DFT results

r2SCAN+rVV10 gives Li3CoS4 (P-43m) a unit cell volume (Z = 1) of 201.3 Å³ and a volume per atom of 25.16 Å³.
PBE+U gives NiP2F12 (I-42d) a unit cell volume (Z = 4) of 774.6 Å³.
r²SCAN gives TaPt3 intermetallic (Fm-3m, No. 225) a unit cell volume of 254.8 Å³ and a number of atoms in the cell of 16.
r²SCAN predicts that ordered Cd0.75Hg0.25S0.5Se0.5 (R3m, No. 160) has a unit cell volume (hexagonal axes, 24 atoms) of 653.8 Å³.
rev-vdW-DF2 predicts that hexagonal MoTe2 has a unit cell volume (6 atoms) of 152.1 Å³.
PET-OMAD-S (machine-learned potential) gives HfTiN2 (hafnium titanium nitride) (C2/m, No. 12) a unit cell volume of 250.0 Å³ and a number of formula units Z of 6.
r2SCAN+rVV10 predicts that Ti2VMoSi8 (titanium vanadium molybdenum silicide) (C222, No. 21) has a unit cell volume (Z = 2) of 320.8 Å³.
r2SCAN+rVV10 gives HfTaCSb (P63mc) a unit cell volume of 131.4 Å³ and a number of atoms in the cell of 8.
r²SCAN gives BaV2P2 (I4/mmm) a unit cell volume of 202.2 Å³ and a number of formula units Z of 2.
r²SCAN predicts that BaO2 (barium oxide) (Cmcm, No. 63) has a unit cell volume (Z = 4) of 245.6 Å³ and a volume per atom of 20.47 Å³.
PBEsol gives Fe (Fm-3m, No. 225) (remark: doubtful) a unit cell volume (4 atoms) of 39.39 Å³.
PET-OMat-S (machine-learned potential) gives MnMoP2 (P63/mmc) a unit cell volume of 108.3 Å³, a number of atoms in the cell of 8 and a volume per atom of 13.54 Å³.
PBE gives SnGeS3 (P21/c, No. 14) a unit cell volume (Z = 4) of 566.6 Å³ and a volume per atom of 28.33 Å³.
PET-MAD-S 1.6 (machine-learned potential) gives SrCaPBr (P4/mmm) a unit cell volume of 114.1 Å³, a number of formula units Z of 1 and a volume per atom of 28.53 Å³.
PBE gives Pd (Fm-3m, No. 225) a unit cell volume of 61.29 Å³ and a number of atoms in the cell of 4.
LAK gives marcasite-type RuAs2 (Pnnm) a unit cell volume of 105.1 Å³, a number of formula units Z of 2 and a volume per atom of 17.52 Å³.